DFT results

compound; symmetry; method; unit cell volume [Å³]; number of formula units Z
La2Mn2O3Se2; I4/mmm; MACE-MPA-0 (machine-learned potential); 336.8; 2